formula; symmetry; functional; result
InAu4CuMg2; R-3m, No. 166; DFT (r2SCAN); "imaginary part of the dielectric constant due to interband transitions at 3 eV 5.8; imaginary part of the dielectric constant due to interband transitions at 5 eV 3.6"
RhLi4H5; I4/mmm, No. 139; DFT (r2SCAN); "imaginary part of the dielectric constant due to interband transitions at 3 eV 3.1; imaginary part of the dielectric constant due to interband transitions at 5 eV 2.1"
Cd2PtBa; Cmcm, No. 63; DFT (r2SCAN); "imaginary part of the dielectric constant due to interband transitions at 3 eV 9.1; imaginary part of the dielectric constant due to interband transitions at 5 eV 3.2"
Cu2Ni2Co; P-3m1, No. 164; DFT (r2SCAN); "imaginary part of the dielectric constant due to interband transitions at 3 eV 12; imaginary part of the dielectric constant due to interband transitions at 5 eV 4.3"
AlHf4Si4; C2/m, No. 12; DFT (r2SCAN); "imaginary part of the dielectric constant due to interband transitions at 3 eV 17; imaginary part of the dielectric constant due to interband transitions at 5 eV 14"
Sr3YSe4; Cmmm; r2SCAN+rVV10; "imaginary part of the dielectric constant due to interband transitions at 0.5 eV 0.13; imaginary part of the dielectric constant due to interband transitions at 0.75 eV 0.13; imaginary part of the dielectric constant due to interband transitions at 1 eV 1.8; imaginary part of the dielectric constant due to interband transitions at 1.25 eV 0.89; imaginary part of the dielectric constant due to interband transitions at 1.5 eV 0.63; imaginary part of the dielectric constant due to interband transitions at 2 eV 0.43"
PtMo2WN; P4/mmm, No. 123; DFT (r2SCAN); "imaginary part of the dielectric constant due to interband transitions at 3 eV 16; imaginary part of the dielectric constant due to interband transitions at 5 eV 11"
IrRhCa2Ge2; Ibam, No. 72; DFT (r2SCAN); "imaginary part of the dielectric constant due to interband transitions at 0.5 eV 14; imaginary part of the dielectric constant due to interband transitions at 0.75 eV 11; imaginary part of the dielectric constant due to interband transitions at 1 eV 17; imaginary part of the dielectric constant due to interband transitions at 1.25 eV 21; imaginary part of the dielectric constant due to interband transitions at 1.5 eV 17; imaginary part of the dielectric constant due to interband transitions at 2 eV 16"
InRhHf4; P4/mmm, No. 123; DFT (r2SCAN); "imaginary part of the dielectric constant due to interband transitions at 3 eV 16; imaginary part of the dielectric constant due to interband transitions at 5 eV 8.9"
Ag2Ba3Si2; C2/m, No. 12; DFT (r2SCAN); "imaginary part of the dielectric constant due to interband transitions at 3 eV 8.1; imaginary part of the dielectric constant due to interband transitions at 5 eV 5.4"
RuNiMgP2; I-4m2, No. 119; DFT (r2SCAN); "imaginary part of the dielectric constant due to interband transitions at 0.5 eV 50; imaginary part of the dielectric constant due to interband transitions at 0.75 eV 38; imaginary part of the dielectric constant due to interband transitions at 1 eV 33; imaginary part of the dielectric constant due to interband transitions at 1.25 eV 30; imaginary part of the dielectric constant due to interband transitions at 1.5 eV 23; imaginary part of the dielectric constant due to interband transitions at 2 eV 15"
BiCuPd6; P4/mmm, No. 123; DFT (r2SCAN); "imaginary part of the dielectric constant due to interband transitions at 0.5 eV 103; imaginary part of the dielectric constant due to interband transitions at 0.75 eV 68; imaginary part of the dielectric constant due to interband transitions at 1 eV 46; imaginary part of the dielectric constant due to interband transitions at 1.25 eV 35; imaginary part of the dielectric constant due to interband transitions at 1.5 eV 32; imaginary part of the dielectric constant due to interband transitions at 2 eV 26"
AmCe2O6; P-3m1, No. 164; DFT (r2SCAN); "imaginary part of the dielectric constant due to interband transitions at 3 eV 7.9; imaginary part of the dielectric constant due to interband transitions at 5 eV 4.4"
SnPd8Sb2; C2/m, No. 12; DFT (r2SCAN); "imaginary part of the dielectric constant due to interband transitions at 3 eV 9.4; imaginary part of the dielectric constant due to interband transitions at 5 eV 6.4"
Ni3Co3V2; Pmmm, No. 47; DFT (r2SCAN); "imaginary part of the dielectric constant due to interband transitions at 3 eV 24; imaginary part of the dielectric constant due to interband transitions at 5 eV 6.3"
Al4PdBa; Pmma, No. 51; DFT (r2SCAN); "imaginary part of the dielectric constant due to interband transitions at 3 eV 17; imaginary part of the dielectric constant due to interband transitions at 5 eV 5.1"
SnPdCa2; Amm2, No. 38; DFT (r2SCAN); "imaginary part of the dielectric constant due to interband transitions at 3 eV 6.7; imaginary part of the dielectric constant due to interband transitions at 5 eV 4.8"
BaBi2CuS4; Cmcm; r2SCAN+rVV10; "imaginary part of the dielectric constant due to interband transitions at 3 eV 16; imaginary part of the dielectric constant due to interband transitions at 5 eV 7.2"
MoTaHf; I4mm, No. 107; DFT (r2SCAN); "imaginary part of the dielectric constant due to interband transitions at 3 eV 20; imaginary part of the dielectric constant due to interband transitions at 5 eV 15"
AcPdGa; P-6m2; DFT (r2SCAN); "imaginary part of the dielectric constant due to interband transitions at 0.5 eV 42; imaginary part of the dielectric constant due to interband transitions at 0.75 eV 52; imaginary part of the dielectric constant due to interband transitions at 1 eV 43; imaginary part of the dielectric constant due to interband transitions at 1.25 eV 30; imaginary part of the dielectric constant due to interband transitions at 1.5 eV 22; imaginary part of the dielectric constant due to interband transitions at 2 eV 9.7"
PdZn5; Cmmm; DFT (r2SCAN); "imaginary part of the dielectric constant due to interband transitions at 0.5 eV 40; imaginary part of the dielectric constant due to interband transitions at 0.75 eV 19; imaginary part of the dielectric constant due to interband transitions at 1 eV 9.4; imaginary part of the dielectric constant due to interband transitions at 1.25 eV 17; imaginary part of the dielectric constant due to interband transitions at 1.5 eV 21; imaginary part of the dielectric constant due to interband transitions at 2 eV 18"
Ga3Zn2Ca; P6/mmm, No. 191; DFT (r2SCAN); "imaginary part of the dielectric constant due to interband transitions at 0.5 eV 91; imaginary part of the dielectric constant due to interband transitions at 0.75 eV 49; imaginary part of the dielectric constant due to interband transitions at 1 eV 34; imaginary part of the dielectric constant due to interband transitions at 1.25 eV 27; imaginary part of the dielectric constant due to interband transitions at 1.5 eV 23; imaginary part of the dielectric constant due to interband transitions at 2 eV 21"
Ni2TaTe2Se; P21/m, No. 11; r2SCAN+rVV10; "imaginary part of the dielectric constant due to interband transitions at 0.5 eV 27; imaginary part of the dielectric constant due to interband transitions at 0.75 eV 13; imaginary part of the dielectric constant due to interband transitions at 1 eV 7.9; imaginary part of the dielectric constant due to interband transitions at 1.25 eV 7.8; imaginary part of the dielectric constant due to interband transitions at 1.5 eV 10; imaginary part of the dielectric constant due to interband transitions at 2 eV 13"
Ag3TeSe2; P21/m, No. 11; r2SCAN+rVV10; "imaginary part of the dielectric constant due to interband transitions at 0.5 eV 29; imaginary part of the dielectric constant due to interband transitions at 0.75 eV 22; imaginary part of the dielectric constant due to interband transitions at 1 eV 13; imaginary part of the dielectric constant due to interband transitions at 1.25 eV 9.8; imaginary part of the dielectric constant due to interband transitions at 1.5 eV 8.7; imaginary part of the dielectric constant due to interband transitions at 2 eV 10"